Calculated properties

Calculations on tetragonal AsCeMnO (P4/nmm, tetragonal) with r2SCAN yield a shortest Ce–O distance of 2.36 Å and a shortest Mn–As distance of 2.54 Å. Calculations on triclinic C₄H₁₇N₈O₄PS₂ (P1̄, triclinic) with r²SCAN+rVV10 yield a shortest H–O distance of 0.97 Å, a shortest H–N distance of 1.01 Å, a shortest C–N distance of 1.31 Å, a shortest H–P distance of 1.41 Å, a shortest P–O distance of 1.53 Å and a shortest C–S distance of 1.68 Å. With r2SCAN, we obtain for tetragonal AuMnPdZn (I4̄m2, tetragonal) a shortest Mn–Au distance of 2.75 Å, a shortest Mn–Pd distance of 2.75 Å and a shortest Pd–Zn distance of 2.75 Å. Calculations on BaSrPd2 (Amm2) with r2SCAN yield a nearest-neighbour Pd–Pd distance of 2.81 Å, a shortest Sr–Pd distance of 3.20 Å and a shortest Ba–Pd distance of 3.27 Å. Calculations on orthorhombic Cl₄MnNa₂ (Pbam, orthorhombic) with r²SCAN+U yield a shortest Mn–Cl distance of 2.50 Å and a shortest Na–Cl distance of 2.79 Å. With r2SCAN, we obtain for InZr3N2 (P63/mmc) a shortest Zr–N distance of 2.29 Å and a shortest In–Zr distance of 3.12 Å. With r2SCAN, we obtain for hexagonal LaNi₄Zn (P6̄m2, hexagonal) a nearest-neighbour Ni–Ni distance of 2.43 Å, a shortest Ni–Zn distance of 2.46 Å and a shortest La–Ni distance of 2.93 Å. With r²SCAN+rVV10, we obtain for orthorhombic La₅NiTe₂ (Pbam, orthorhombic) a shortest La–Ni distance of 2.62 Å and a shortest La–Te distance of 3.32 Å.